Calculated properties

Calculations on MgSc2Hf in #123 with PBEsol (remark: without LO-TO splitting) yield a highest phonon wavenumber at q = 0 (without LO–TO splitting) of 242 cm^-1.
Calculations on delafossite AgAlO2 in R-3m (+1% biaxial strain in the (0001) plane) with PBEsol on HSE06 bands+SOC yield a mean mobility of electrons over crystal directions at room temperature of 113.0 cm² V⁻¹ s⁻¹, an electron mobility (strain-plane average, 300 K) of 69.38 cm² V⁻¹ s⁻¹ and a cross-plane electron mobility (normal to the strained plane, 300 K) of 200.1 cm² V⁻¹ s⁻¹.